First-principles data

## InGa2AlSb4 (space group C2/m)
DFT (r2SCAN) results
heat of formation: 0.06 eV atom⁻¹

## PdTeO4 (space group Pbcn)
DFT (r2SCAN) results
E_above_hull: 68 meV atom⁻¹
atomisation energy per atom: 3.70 eV atom⁻¹
crystal density: 6.86 g/cc
formation enthalpy with spin-orbit coupling: -0.737 eV atom⁻¹

## R-3m CdCl2(0001) on R-3m Sr3V2O8(0001)
r2SCAN+rVV10 with HSE06 band edges results
valence band lineup (film measured from the substrate): -3.33 eV
conduction band lineup (film measured from the substrate): -3.70 eV

## alpha-PtO2 (space group P-3m1)
r2SCAN+D3(BJ) results
lowest optical phonon frequency at Γ (imaginary shown as negative): 520.9 1/cm
mean phonon thermal conductivity κph at a temperature of 300 K: 286.7 W/(m K)
phonon thermal conductivity perpendicular to the c-axis at room temperature: 427.3 W/(m K)
c-axis lattice thermal conductivity at room temperature: 5.426 W/(m K)
average κL at room temperature (isotopically pure): 307.6 W/(m K)